First-principles data

[r2SCAN with HSE06 band edges] TaRu in contact with Si (111) (remark: this method failed its lab check): electron barrier height = 0.54 eV, hole barrier height = 0.58 eV
[r2SCAN+rVV10 with HSE06 band edges] PtSi (101)/HfGeTe4 (010) stack (remark: this method failed a lab check: a barrier's change between two metals on one substrate): electron barrier height = 0.652 eV, hole barrier height = -0.000622 eV
[r2SCAN+rVV10 with HSE06 band edges] CuZn (110) bonded to BaO-terminated BaSnO3 (001) (cubic perovskite structure): electron barrier height = -0.17 eV
[r2SCAN with HSE06 band edges] ScPd2Ga on 4H-SiC(0001) (remark: this method failed its lab check): electron barrier height = 1.62 eV, hole barrier height = 1.52 eV
[r2SCAN+rVV10 with HSE06 band edges] FeAl6 (100)/Ba2ZrO4 (001) stack (remark: this method failed a lab check: a barrier's change between two metals on one substrate): electron barrier height = 0.329 eV, hole barrier height = 4.28 eV
[r2SCAN+rVV10 with HSE06 band edges] Fm-3m TiN(100) on Cmc21 K2Se3(010) (remark: this method failed a lab check: a barrier's change between two metals on one substrate): electron barrier height = 0.146 eV, hole barrier height = 1.34 eV
[r2SCAN+rVV10 with HSE06 band edges] Pm-3m YZn(110) on Pnma SrCaSn(100), fit 3 (remark: this method failed a lab check: a barrier's change between two metals on one substrate): electron barrier height = 0.197 eV, hole barrier height = 0.422 eV
[r2SCAN with HSE06 band edges] ScNiSi in contact with diamond (110) (remark: this method failed its lab check): electron barrier height = 4.33 eV, hole barrier height = 0.96 eV
[r2SCAN+rVV10 with HSE06 band edges] Ni (100)/Ca2Si (001) stack (remark: this method failed a lab check: a barrier's change between two metals on one substrate): electron barrier height = 0.485 eV, hole barrier height = 0.192 eV
[r2SCAN with HSE06 band edges] Ir in contact with InP (110) (remark: this method failed a lab check: a barrier's change between two contacts on one III–V crystal; this method failed a lab check: a barrier's change between two nitrides or other such compounds on Si or Ge): electron barrier height = 0.11 eV, hole barrier height = 1.22 eV
[r2SCAN with HSE06 band edges] SrGe in contact with β-Ga2O3 (100) (remark: this method failed its lab check): electron barrier height = -0.10 eV, hole barrier height = 4.28 eV
[r2SCAN with HSE06 band edges] GdSi in contact with Si (001), with interfacial W (remark: this method failed its lab check; 4f levels left out): electron barrier height = 0.43 eV, hole barrier height = 0.69 eV
[r2SCAN+rVV10 with HSE06 band edges] WSi2 (001)/TaON (11-1) stack (remark: this method failed a lab check: a barrier's change between two metals on one substrate): electron barrier height = 0.274 eV, hole barrier height = 2.80 eV
[HSE] B_Si at the NiSi2(001)/Si(001) interface, 1.69×10¹⁴ per cm² (remark: a nearly equal site gives another shift; an idealized interface; the same calculation in r2SCAN failed its lab check): n-type Schottky barrier height = 0.72 eV, valence-band Schottky barrier = 0.43 eV
[r2SCAN with HSE06 band edges] PtSb in contact with Ge (001) (remark: this method failed its lab check): electron barrier height = 0.70 eV, hole barrier height = -0.04 eV
[r2SCAN+rVV10 with HSE06 band edges] Tm (0001)/RbHoO2 (0001) stack (remark: this method failed a lab check: a barrier's change between two metals on one substrate; 4f levels left out): electron barrier height = 4.38 eV, hole barrier height = 0.69 eV
[r2SCAN with HSE06 band edges] ZrGe2 on AlN(0001) (remark: this method failed its lab check): electron barrier height = 2.71 eV, hole barrier height = 2.90 eV
[r2SCAN+rVV10 with HSE06 band edges] Cu6Sn5 (001)/AlSb (110) stack (remark: this method failed a lab check: a barrier's change between two metals on one substrate): electron barrier height = 1.10 eV, hole barrier height = 0.46 eV
[r2SCAN+rVV10 with HSE06 band edges] Na (100)/Lu2Si2O7 (110) stack (remark: this method failed a lab check: a barrier's change between two metals on one substrate): electron barrier height = 1.12 eV, hole barrier height = 5.61 eV
[r2SCAN with HSE06 band edges] PdIn in contact with Ga2AsP (001) (remark: this method failed a lab check: a barrier's change between two contacts on one III–V crystal; this method failed a lab check: a barrier's change between two nitrides or other such compounds on Si or Ge): electron barrier height = 1.14 eV, hole barrier height = 0.67 eV
[r2SCAN with HSE06 band edges] ZrBi in contact with Si (110) (remark: this method failed its lab check): electron barrier height = 0.41 eV, hole barrier height = 0.70 eV
[r2SCAN+rVV10 with HSE06 band edges] Ag (001) bonded to La-terminated La2SiO5 (010) (X1 oxyorthosilicate structure): electron barrier height = 2.76 eV
[r2SCAN+rVV10 with HSE06 band edges] Fm-3m Ag(111) on P63/mmc Li3P(10-10) (remark: this method failed a lab check: a barrier's change between two metals on one substrate): electron barrier height = 0.131 eV, hole barrier height = 1.15 eV
[r2SCAN+rVV10 with HSE06 band edges] monolayer WS2 on Rh(111) (remark: this method failed a lab check: a barrier's change between two contacts, against spectra): electron barrier height = 0.949 eV, hole barrier height = 1.12 eV
[r2SCAN with HSE06 band edges] Rh2Sn in contact with InGaP2 (001) (remark: this method failed its lab check): electron barrier height = 0.90 eV, hole barrier height = 0.83 eV
[r2SCAN+rVV10 with HSE06 band edges] HfB2 (10-11)/AgLaOS (001) stack (remark: this method failed a lab check: a barrier's change between two metals on one substrate): electron barrier height = 1.26 eV, hole barrier height = 1.13 eV
[r2SCAN with HSE06 band edges] VB in contact with Ge (110) (remark: this method failed its lab check): electron barrier height = 0.35 eV, hole barrier height = 0.31 eV
[HSE] Ge impurity on the Ga site at the Pt(001)/GaN(0001) interface, 1.42×10¹⁴ per cm² (remark: the cell has a built-in field; a lone dopant may differ; an idealized interface; the same calculation in r2SCAN failed its lab check on Si and Ge): n-type Schottky barrier height = 1.85 eV, valence-band Schottky barrier = 1.35 eV
[r2SCAN+rVV10 with HSE06 band edges] Ti (0001) bonded to LaOCl (001) (matlockite structure): electron barrier height = 1.31 eV
[r2SCAN with HSE06 band edges] EuSi2 in contact with Si (110): electron barrier height = 0.590 eV, hole barrier height = 0.529 eV
[r2SCAN+rVV10 with HSE06 band edges] Pt3Sn(111) on MgO(110) (rock salt structure): electron barrier height = 3.42 eV
[r2SCAN+rVV10 with HSE06 band edges] Fe (110)/KNbO3 (010) stack (remark: this method failed a lab check: a barrier's change between two metals on one substrate): electron barrier height = 0.00703 eV, hole barrier height = 3.28 eV